rhombohedral Mg1 O6 Si2 Sn1 (R3), R3 configuration, 100% heteroatomic pairs / r²SCAN+rVV10 / lattice constant a: 4.726 Å / lattice constant c: 19.86 Å / density: 3.828 g/cm³ / mean distance to the nearest neighbour: 1.821 Å
trigonal Hg2 Mg1 S1 Te2 (P3m1) / DFT-r2SCAN / lattice constant a: 4.444 Å / lattice constant c: 10.93 Å / density: 6.332 g/cm³ / mean distance to the nearest neighbour: 2.695 Å
orthorhombic Al3 Nb2 Pt1 (Cmmm) / DFT-r2SCAN / lattice constant a: 3.634 Å / lattice constant b: 12.27 Å / lattice constant c: 4.279 Å / density: 8.041 g/cm³ / mean distance to the nearest neighbour: 2.708 Å / shortest distance from Pt to its first shell of neighbours: 2.687 Å
hcp Ru (P63/mmc) / OFR2 / lattice constant a: 2.696 Å / lattice constant c: 4.251 Å [observed: a = 2.704, c = 4.279 Å (293 K, graphical extrapolation from 303 K, X-ray diffraction)]